We ran r2SCAN+rVV10 on Cs$_{2}$Sn$_{3}$Sb$_{2}$S$_{10}$ (P2$_{1}$/c) and found that its calculated minimum vertical gap between the valence and conduction bands is 2.09 eV and its calculated band gap with SOC is 2.05 eV. In experiments on Cs2Sn3Sb2S10 (monoclinic), the band gap is 2.34 eV.
We ran HSE06 on Mn$_{2}$GeO$_{6}$ (C2/m) and found that its calculated minimum vertical gap between the valence and conduction bands is 3.80 eV, its volumetric mass density is 4.88 g/cc and its energy relative to competing phases is 45 meV per atom.
When H$_{2}$SI$_{2}$ (P2$_{1}$/c) is calculated with r2SCAN+rVV10, the calculated minimum vertical gap between the valence and conduction bands is 1.68 eV and the calculated band gap with SOC is 1.41 eV.
We ran HSE06 on CaBiO(PO$_{4}$) (P-1) and found that its calculated minimum vertical gap between the valence and conduction bands is 4.95 eV, its calculated band gap with SOC is 4.47 eV and its calculated lowest direct bandgap including spin-orbit interaction is 4.54 eV.
When CaPdO$_{3}$ (Pnma) is calculated with HSE06, the calculated minimum vertical gap between the valence and conduction bands is 1.70 eV.
We ran HSE06 on C$_{15}$H$_{10}$ClN$_{3}$O$_{5}$ (P-1) and found that its calculated minimum vertical gap between the valence and conduction bands is 2.10 eV and its calculated band gap with SOC is 2.09 eV.
When cubic SrF$_{2}$ (Fm-3m) (on the r2SCAN structure) is calculated with HLE17, the calculated minimum vertical gap between the valence and conduction bands is 9.12 eV.
When C$_{11}$H$_{18}$N$_{2}$O$_{3}$S$_{2}$ (P-1) is calculated with HSE06, the calculated minimum vertical gap between the valence and conduction bands is 4.12 eV and the calculated band gap with SOC is 4.12 eV.